PaSc<sub>2</sub>Fe<sub>2</sub> [Immm]
functional: r2SCAN
interband contribution to ε<sub>2</sub> at 3 eV: 22
interband contribution to ε<sub>2</sub> at 5 eV: 9.6